Q: What does LDA against the same mixture relaxed again give for In₃₂NP₃₁ (#215) (compare: mixture)?
A: The LDA decomposition energy (compound minus competing-phase mixture) is 22 meV per atom.